Simulation summary

PtVSe4 (Cm) was studied in r2SCAN+rVV10, where its mean spins with what they induce (V) equals 1 μB.